Simulation summary

* C4H14Cl2N2OV (C2/c): r2SCAN+rVV10 N 2p orbital occupancy per atom 3.6, occupied N 2p band center relative to the valence band maximum -5.86 eV, H 1s orbital occupancy per atom 0.6, occupied H 1s band center relative to the valence band maximum -6.05 eV, V 3d orbital occupancy per atom 3.2, occupied V 3d band center relative to the valence band maximum -3.00 eV
* CsH2PO2 (#62), hole carriers: r2SCAN + SOC (remark: The holes are so heavy that they may hop rather than move in bands, which the calculation assumes) S at carrier concentration 1e+18 cm⁻³ and T = 600 K 800 μV/K, S at carrier concentration 1e+19 cm⁻³ and T = 600 K 602 μV/K, S at carrier concentration 1e+20 cm⁻³ and T = 600 K 403 μV/K, S at carrier concentration 1e+21 cm⁻³ and T = 600 K 202 μV/K
* Ti3VNi2 (#51): DFT (r2SCAN) bulk modulus B 146 GPa
* NbZn2Al3 (#123): DFT (PBEsol) formation energy -0.07 eV atom⁻¹
* Pb3CdSe4 (#166): r2SCAN+rVV10 Vzz at the Cd nucleus 2.05 ×10²¹ V/m², quadrupole asymmetry parameter for cadmium 0.00
* nchwaningite (Mn2SiO3(OH)2·H2O): r2SCAN+U+rVV10 formation energy -1.87 eV atom⁻¹
* Bi2Sn3S6 (#12): r2SCAN+rVV10 average volume of bismuth atoms by Bader partitioning 22.2 Å^3, average volume of tin atoms by Bader partitioning 23.3 Å^3, average volume of sulfur atoms by Bader partitioning 27.6 Å^3
* beta-SrCN2: DFT (r2SCAN) electron Fröhlich coupling constant 2.65, binding energy of the electron polaron 131 meV, conduction-band polaron mass 1.0 m_e, hole–LO-phonon Fröhlich coupling αh 3.90, Eb (hole polaron) 192 meV, polaron-renormalised hole mass 3.2 m_e